Computed values

Task: estimate the r2SCAN+rVV10 result for hexagonal Al4GeC4 [P63mc].
Answer: total magnetic moment 0.00 μB per formula unit

Q: What does DFT-PBE give for monoclinic hafnium manganese arsenide Hf2MnAs2 [Cm] (remark: another spin order may be lower)?
A: The net moment per formula unit is 2.18 μB.

Task: estimate the r2SCAN+U result for triclinic vanadium oxide V9O17 [P-1] (remark: the magnetic order is undecided).
Answer: total magnetic moment per formula unit 11.00 μB

Q: What does DFT-r2SCAN give for tetragonal Cu2SiTe3 [I-4m2]?
A: The magnetic moment per formula unit is 0.00 μB.

Q: What does r2SCAN+U give for monoclinic chromium titanium oxide CrTiO4 [P21/c]?
A: The net magnetic moment is 2.00 μB per formula unit.

Task: estimate the r2SCAN+rVV10 result for monoclinic TlLaP2Se6 [P21].
Answer: total magnetic moment 0.00 μB per formula unit

Q: What does rev-vdW-DF2 give for trigonal RbTlLiMnH6 [P3m1] (remark: another spin order may be lower)?
A: The total spin moment per formula unit is 2.0 μB.

Task: estimate the r2SCAN+rVV10 result for monoclinic bismuth copper sulfide Bi5CuS8 [C2/m].
Answer: total spin moment per formula unit 0.00 μB